Calculated properties

crystal  symmetry  system  functional  result  lab value
BaHgO2  R-3m  -  PBEsol  elastic constant C33 141.2 GPa; elastic constant C44 4.80 GPa; Poisson's ratio (Hill average) 0.398; longitudinal speed of sound in a polycrystal 3.211 km/s; transverse speed of sound in a polycrystal 1.323 km/s; elastic Debye temperature 156.0 K  -
wurtzite SiGe  P63mc  (0001)-plane biaxial strain: +1.2%  PBEsol  elastic constant C33 184.0 GPa; elastic constant C44 44.96 GPa; energy relative to the unstrained cell 3.585 meV/atom; mean in-plane stress, positive in tension 2.331 GPa; Poisson's ratio (Hill average) 0.200; longitudinal speed of sound in a polycrystal 6.210 km/s  -
AlBN2  R3m  (0001)-plane biaxial strain: -0.8%  PBEsol  elastic constant C33 693.3 GPa; elastic constant C44 118.1 GPa; energy relative to the unstrained cell 1.973 meV/atom; mean in-plane stress, positive in tension -4.777 GPa; Poisson's ratio (Hill average) 0.266; longitudinal speed of sound in a polycrystal 11.70 km/s  -
HfZr3N4  I4/mmm  -  PBEsol  elastic constant C33 594.4 GPa; elastic constant C44 122.8 GPa; Poisson's ratio (Hill average) 0.253; longitudinal speed of sound in a polycrystal 7.375 km/s; transverse speed of sound in a polycrystal 4.242 km/s; elastic Debye temperature 618.0 K  -
Ga2AlP3  I-4m2  -  PBEsol  elastic constant C33 131.7 GPa; elastic constant C44 63.97 GPa; Poisson's ratio (Hill average) 0.253; Vickers hardness (empirical estimate) 7.617 GPa; longitudinal speed of sound in a polycrystal 6.559 km/s; transverse speed of sound in a polycrystal 3.771 km/s  -
alpha-BeSO4  -  -  PBEsol  elastic constant C33 92.28 GPa; elastic constant C44 33.96 GPa; Poisson's ratio (Hill average) 0.111; longitudinal speed of sound in a polycrystal 5.572 km/s; transverse speed of sound in a polycrystal 3.686 km/s; elastic Debye temperature 526.6 K  -
VGeSi  P4/nmm  -  r2SCAN  elastic constant C33 333.0 GPa; elastic constant C44 180.3 GPa; Drude plasma energy (mean over directions) 4.648 eV; Drude plasma energy (in the basal plane) 4.971 eV; Drude plasma energy (along c) 3.925 eV; resistivity times mean free path, ρλ (mean over directions) 12.49 10⁻¹⁶ Ω m²  -
CuAu-ordered InGaP2  P-4m2  (001)-plane biaxial strain: +3%  PBEsol  elastic constant C33 92.16 GPa; elastic constant C44 51.87 GPa; energy relative to the unstrained cell 12.26 meV/atom; mean in-plane stress, positive in tension 2.969 GPa; Poisson's ratio (Hill average) 0.253; longitudinal speed of sound in a polycrystal 5.167 km/s  -
CuAu-ordered GaAlN2  -  (001)-plane biaxial strain: +0.5%  PBEsol  elastic constant C33 264.4 GPa; elastic constant C44 161.9 GPa; energy relative to the unstrained cell 0.336 meV/atom; Poisson's ratio (Hill average) 0.258; longitudinal speed of sound in a polycrystal 8.492 km/s; transverse speed of sound in a polycrystal 4.850 km/s  -
tetragonal SrWO4  -  -  PBEsol  elastic constant C33 104.2 GPa; elastic constant C44 30.97 GPa; Poisson's ratio (Hill average) 0.307; longitudinal speed of sound in a polycrystal 4.218 km/s; transverse speed of sound in a polycrystal 2.227 km/s; elastic Debye temperature 304.1 K  -
W3Nb2  I4/mmm  -  r2SCAN  elastic constant C33 415.1 GPa; elastic constant C44 88.94 GPa; Drude plasma energy (mean over directions) 7.069 eV; Drude plasma energy (in the basal plane) 7.350 eV; Drude plasma energy (along c) 6.471 eV; resistivity times mean free path, ρλ (mean over directions) 8.653 10⁻¹⁶ Ω m²  -
hexagonal TaB2  -  -  PBEsol  elastic constant C33 482.3 GPa; elastic constant C44 227.7 GPa; Poisson's ratio (Hill average) 0.227; longitudinal speed of sound in a polycrystal 6.973 km/s; transverse speed of sound in a polycrystal 4.143 km/s; elastic Debye temperature 656.0 K  Debye temperature 545 K